First-principles data

According to r2SCAN, Ra2SrTi3O9 in No. 35 has an electron DOS effective mass of 1.6 mₑ, a conduction-band effective DOS at 300 K of 4.9e+19 cm^-3, a splitting between the lowest and second-lowest conduction bands of 0.54 eV, a hole effective mass m_p* of 1.7 mₑ, a valence-band density-of-states effective mass of 4.3 mₑ and a valence-band effective DOS at 300 K of 2.3e+20 cm^-3.

At the r2SCAN+U+rVV10 level, KPbMnCl5 in C2/c shows an electron DOS effective mass of 3.8 mₑ, a conduction-band effective DOS at 300 K of 1.9e+20 cm^-3, an E(next same-spin CB) − E(lowest CB) of 0.10 eV, a hole effective mass m_p* of 2.6 mₑ, a valence-band density-of-states effective mass of 3.7 mₑ and a valence-band effective DOS at 300 K of 1.8e+20 cm^-3.

According to r2SCAN, Ba2Pb(AsO4)2 in R-3m has an electron DOS effective mass of 2.4 mₑ, a conduction-band effective DOS at 300 K of 9.2e+19 cm^-3, a splitting between the lowest and second-lowest conduction bands of 1.03 eV, a hole effective mass m_p* of 3.1 mₑ, a valence-band density-of-states effective mass of 10 mₑ and a valence-band effective DOS at 300 K of 8.4e+20 cm^-3.

At the r2SCAN level, ScRhZn4 in No. 216 shows an electron DOS effective mass of 3.1 mₑ, a conduction-band effective DOS at 300 K of 1.4e+20 cm^-3, a splitting between the lowest and second-lowest conduction bands of 0.32 eV, a hole effective mass m_p* of 0.17 mₑ, a valence-band density-of-states effective mass of 0.58 mₑ and a valence-band effective DOS at 300 K of 1.1e+19 cm^-3.

According to r2SCAN+rVV10, (BIBr2)(BI3) in No. 6 has an electron DOS effective mass of 3.4 mₑ, a conduction-band effective DOS at 300 K of 1.6e+20 cm^-3, a splitting between the lowest and second-lowest conduction bands of 0.23 eV, a hole effective mass m_p* of 1.8 mₑ, a valence-band density-of-states effective mass of 4.7 mₑ and a valence-band effective DOS at 300 K of 2.5e+20 cm^-3.

According to r2SCAN, TlInS2 in No. 166 has an electron DOS effective mass of 0.60 mₑ, a conduction-band effective DOS at 300 K of 1.2e+19 cm^-3, a splitting between the lowest and second-lowest conduction bands of 1.33 eV, a hole effective mass m_p* of 0.39 mₑ, a valence-band density-of-states effective mass of 0.95 mₑ and a valence-band effective DOS at 300 K of 2.3e+19 cm^-3.

At the r2SCAN+U+rVV10 level, Li2Mn3I8 in No. 166 shows an electron DOS effective mass of 4.8 mₑ, a conduction-band effective DOS at 300 K of 2.6e+20 cm^-3, an E(next same-spin CB) − E(lowest CB) of 0.01 eV, a hole effective mass m_p* of 1.9 mₑ, a valence-band density-of-states effective mass of 4.4 mₑ and a valence-band effective DOS at 300 K of 2.3e+20 cm^-3.

At the r2SCAN+U level, U3O7F in No. 38 shows an electron DOS effective mass of 9.0 mₑ, a conduction-band effective DOS at 300 K of 6.8e+20 cm^-3, an E(next same-spin CB) − E(lowest CB) of 0.01 eV, a valence-band density-of-states effective mass of 28 mₑ, a valence-band effective DOS at 300 K of 3.8e+21 cm^-3 and a VB1–VB2 splitting in the spin channel of the VBM of 0.13 eV.

According to r2SCAN, Sr3In2(PO4)4 in No. 14 has an electron DOS effective mass of 0.51 mₑ, a conduction-band effective DOS at 300 K of 9.2e+18 cm^-3, a splitting between the lowest and second-lowest conduction bands of 1.28 eV, a hole effective mass m_p* of 15 mₑ, a valence-band density-of-states effective mass of 13 mₑ and a valence-band effective DOS at 300 K of 1.1e+21 cm^-3.

At the r2SCAN+U level, CaVF6 in No. 2 shows an electron DOS effective mass of 13 mₑ, a conduction-band effective DOS at 300 K of 1.2e+21 cm^-3, an E(next same-spin CB) − E(lowest CB) of 0.00 eV, an energy separation to the opposite-spin conduction band minimum of 0.73 eV, a hole effective mass m_p* of 21 mₑ and a valence-band density-of-states effective mass of 14 mₑ.

At the r2SCAN+rVV10 level, C6H4N6O8Pb3 in No. 15 shows an electron DOS effective mass of 1.5 mₑ, a conduction-band effective DOS at 300 K of 4.5e+19 cm^-3, a splitting between the lowest and second-lowest conduction bands of 0.23 eV, a hole effective mass m_p* of 7.8 mₑ, a valence-band density-of-states effective mass of 10 mₑ and a valence-band effective DOS at 300 K of 8e+20 cm^-3.

According to r2SCAN+U, NiMn2O4 in No. 1 has an electron DOS effective mass of 1.9 mₑ, a conduction-band effective DOS at 300 K of 6.3e+19 cm^-3, an E(next same-spin CB) − E(lowest CB) of 0.02 eV, an energy separation to the opposite-spin conduction band minimum of 1.17 eV, a hole effective mass m_p* of 3.4 mₑ and a valence-band density-of-states effective mass of 2.2 mₑ.

At the r2SCAN level, Ag2TiTeO6 in No. 146 shows an electron DOS effective mass of 0.53 mₑ, a conduction-band effective DOS at 300 K of 9.5e+18 cm^-3, a splitting between the lowest and second-lowest conduction bands of 1.15 eV, a hole effective mass m_p* of 3.0 mₑ, a valence-band density-of-states effective mass of 11 mₑ and a valence-band effective DOS at 300 K of 9.3e+20 cm^-3.

At the r2SCAN level, SrNb2O6 in No. 12 shows an electron DOS effective mass of 1.8 mₑ, a conduction-band effective DOS at 300 K of 6e+19 cm^-3, a splitting between the lowest and second-lowest conduction bands of 0.46 eV, a hole effective mass m_p* of 2.4 mₑ, a valence-band density-of-states effective mass of 4.3 mₑ and a valence-band effective DOS at 300 K of 2.2e+20 cm^-3.

According to r2SCAN, La3MnGaS7 in P63 has an electron DOS effective mass of 7.6 mₑ, a conduction-band effective DOS at 300 K of 5.2e+20 cm^-3, an E(next same-spin CB) − E(lowest CB) of 0.00 eV, a hole effective mass m_p* of 4.6 mₑ, a valence-band density-of-states effective mass of 6.7 mₑ and a valence-band effective DOS at 300 K of 4.3e+20 cm^-3.

At the r2SCAN level, Na2S2O7 in No. 2 shows an electron DOS effective mass of 0.58 mₑ, a conduction-band effective DOS at 300 K of 1.1e+19 cm^-3, a splitting between the lowest and second-lowest conduction bands of 1.20 eV, a hole effective mass m_p* of 9.9 mₑ, a valence-band density-of-states effective mass of 7.7 mₑ and a valence-band effective DOS at 300 K of 5.4e+20 cm^-3.

According to r2SCAN+U, MgV2O4 in No. 88 has an electron DOS effective mass of 9.7 mₑ, a conduction-band effective DOS at 300 K of 7.6e+20 cm^-3, an E(next same-spin CB) − E(lowest CB) of 0.00 eV, a hole effective mass m_p* of 5.2 mₑ, a valence-band density-of-states effective mass of 7.3 mₑ and a valence-band effective DOS at 300 K of 4.9e+20 cm^-3.

According to r2SCAN+rVV10, C7H9Cl4Hg2NO in No. 2 has an electron DOS effective mass of 1.3 mₑ, a conduction-band effective DOS at 300 K of 3.7e+19 cm^-3, a splitting between the lowest and second-lowest conduction bands of 0.30 eV, a hole effective mass m_p* of 12 mₑ, a valence-band density-of-states effective mass of 9.9 mₑ and a valence-band effective DOS at 300 K of 7.8e+20 cm^-3.

At the r2SCAN+U level, K2CuFeCl6 in No. 225 shows an electron DOS effective mass of 2.5 mₑ, a conduction-band effective DOS at 300 K of 9.8e+19 cm^-3, an E(next same-spin CB) − E(lowest CB) of 0.18 eV, a hole effective mass m_p* of 0.96 mₑ, a valence-band density-of-states effective mass of 2.0 mₑ and a valence-band effective DOS at 300 K of 7.2e+19 cm^-3.

According to r2SCAN, K2SnF8 in C2/m has an electron DOS effective mass of 40 mₑ, a conduction-band effective DOS at 300 K of 6.3e+21 cm^-3, a splitting between the lowest and second-lowest conduction bands of 2.67 eV, a hole effective mass m_p* of 13 mₑ, a valence-band density-of-states effective mass of 12 mₑ and a valence-band effective DOS at 300 K of 1e+21 cm^-3.

According to r2SCAN, TlMnPaO6 in No. 149 has an electron DOS effective mass of 8.0 mₑ, a conduction-band effective DOS at 300 K of 5.7e+20 cm^-3, an E(next same-spin CB) − E(lowest CB) of 0.00 eV, a hole effective mass m_p* of 4.4 mₑ, a valence-band density-of-states effective mass of 9.8 mₑ and a valence-band effective DOS at 300 K of 7.7e+20 cm^-3.

At the r2SCAN level, RbLiCd3O4 in No. 8 shows an electron DOS effective mass of 0.27 mₑ, a conduction-band effective DOS at 300 K of 3.6e+18 cm^-3, a splitting between the lowest and second-lowest conduction bands of 3.79 eV, a hole effective mass m_p* of 3.3 mₑ, a valence-band density-of-states effective mass of 4.1 mₑ and a valence-band effective DOS at 300 K of 2.1e+20 cm^-3.

At the r2SCAN+rVV10 level, C7H10N2O2 in No. 2 shows an electron DOS effective mass of 5.6 mₑ, a conduction-band effective DOS at 300 K of 3.3e+20 cm^-3, a splitting between the lowest and second-lowest conduction bands of 0.20 eV, a hole effective mass m_p* of 7.0 mₑ, a valence-band density-of-states effective mass of 8.7 mₑ and a valence-band effective DOS at 300 K of 6.4e+20 cm^-3.

At the r2SCAN+U+rVV10 level, KMgVBr6 in No. 15 shows an electron DOS effective mass of 5.4 mₑ, a conduction-band effective DOS at 300 K of 3.1e+20 cm^-3, an E(next same-spin CB) − E(lowest CB) of 0.00 eV, an energy separation to the opposite-spin conduction band minimum of 1.25 eV, a hole effective mass m_p* of 10 mₑ and a valence-band density-of-states effective mass of 8.0 mₑ.